Within HSE06 fit to orders, Fe4Mo3O15 (R3, no. 146) (transition: Néel) is found to have a HSE06 Weiss constant from a fit to ordered spin states of -805 K.